Calculated properties

formula; space group; experimental value; theory; remark; result
NaMnAs; #129; ordered moment = 4.01 μB (PbFCl type, for Mn, extrapolated to 0 K); r2SCAN; -; "largest site-resolved magnetic moment 3.96 Bohr magnetons; spontaneous magnetization 0.00 T; energy by which FM order is favored over the best competing order -461.2 meV per magnetic atom"
TmMn2O6; #162; -; r2SCAN; 4f moments left out; "largest site-resolved magnetic moment 2.30 Bohr magnetons; spontaneous magnetization 0.60 T; Fermi-level spin polarization magnitude 100 %; energy by which FM order is favored over the best competing order 18 meV per magnetic atom"
C15 HfCo2; #227; -; r2SCAN; -; "largest site-resolved magnetic moment 1.34 Bohr magnetons; spontaneous magnetization 0.58 T; Fermi-level spin polarization magnitude 8 %; energy by which FM order is favored over the best competing order 70 meV per magnetic atom"
Mn6Co6Ga3Ge; #166; -; r2SCAN; the magnetic order is undecided; "largest site-resolved magnetic moment 3.35 Bohr magnetons; spontaneous magnetization 0.72 T; Fermi-level spin polarization magnitude 40 %; energy by which FM order is favored over the best competing order -86 meV per magnetic atom"